{"compound": "CuZnAl4", "space_group": "I41/amd", "method": "DFT-PBEsol", "cell volume [Å³]": 393.1, "number of formula units Z": 4, "volume per atom [Å³]": 16.38}
{"compound": "Ta2LiNaO6", "space_group": "No. 146", "method": "DFT (r2SCAN)", "cell volume (hexagonal axes) [Å³]": 359.9, "number of atoms in the cell": 30}
{"compound": "TaYF8", "space_group": "No. 14", "method": "r2SCAN+rVV10", "cell volume (Z = 4) [Å³]": 505.6}
{"compound": "MgCdZnTe3", "space_group": "P63mc", "method": "DFT-PBEsol", "cell volume (12 atoms) [Å³]": 381.9}